formula	symmetry	functional	result
Rb2SBr6	Fm-3m	r²SCAN+rVV10	unit cell volume (Z = 4) 1103 Å³
hexagonal RbLiO	No. 194	DFT-LDA	cell volume (6 atoms) 85.91 Å³; volume per atom 14.32 Å³
trigonal HgIn₂S₂	No. 164	HSE06 hybrid DFT	volume of the unit cell (5 atoms) 153.8 Å³
3R-silver indium oxide	-	DFT (PBEsol)	volume of the unit cell (hexagonal axes) 175.6 Å³; number of formula units Z 3; volume per atom 14.63 Å³